Simulation summary

Formula  Space group  Case  Theory  Remark  Surface ionization energy [eV]
monoclinic NaGaAs(001)  #12  21.3-Å-thick slab  LAK  -  2.98
rhombohedral Mg2Pb3S3Se2(11-20)  #166  8.0-Å-thick slab  EV93  -  4.73
rhombohedral Ba4SSe3(11-20)  #166  4.6-Å-thick slab  r2SCAN  -  4.35
monoclinic Ba2Hf3O8(110)  #12  5.7-Å-thick slab  TM  -  4.87
tetragonal Zn2SiO4(100)  #121  2 O termination above Zn2Si, from the bulk band edges  HSE06  -  9.60
hexagonal CaSn3O4(10-10)  #190  -  r2SCAN  -  5.62
CdZnTe2  R3m  (01-18) surface, ending in CdZnTe over Te, from the bulk band edges  HSE06  -  5.50
rhombohedral AgIrF6(10-14)  #148  F termination above F, from the bulk band edges  r2SCAN  -  7.41
tetragonal BaSrHf2O6(110)  #121  BaSrO2 termination above O, from the bulk band edges  HSE06  -  4.85
monoclinic C8H40N4O16P4(001)  #14  H (out of HO) termination above H, C (out of CH2O), 2 H, H (out of HN), half a layer of C, N (out of HN), 2 H, H2O (out of CH2O), O, O (out of HO) and O, from the bulk band edges  r2SCAN+rVV10  -  5.77
triclinic NbOBr2  #2  2D form, 2 monolayers  rev-vdW-DF2  -  5.87
triclinic CaGe2O5(110)  -  2 O termination above O, from the bulk band edges  HSE06  -  8.03
SrY2RhO6  P21/c  (010) surface, ending in O over O, O and Y, from the bulk band edges  HSE06  -  5.04
tetragonal BaAl2H8(100)  #128  -  r2SCAN  -  5.71
delafossite SmCuO2(01-12)  -  O termination above SmCu, from the bulk band edges  HSE06  4f levels left out  5.43
orthorhombic Sn2InSbSe5  #36  2D form, 2 monolayers  LDA  -  4.67